PET-OMat-S+D3(BJ) (machine-learned potential) predicts that monoclinic HfZrSe4 (No. 12) has a cell volume of 291.9 Å³ and a number of formula units Z of 2.

HSE06+D3 predicts that K2EuSiSe5 (P21/c) has a unit cell volume of 967.3 Å³ and a number of formula units Z of 4.

MACE-MPA-0 (machine-learned potential) predicts that YSc2In2N5 (C2/c) has a unit-cell volume (40 atoms) of 511.9 Å³ and a volume per atom of 12.80 Å³.

r2SCAN predicts that tetragonal Tl2WO6 (No. 136) has a unit cell volume (Z = 2) of 240.5 Å³ and a volume per atom of 13.36 Å³.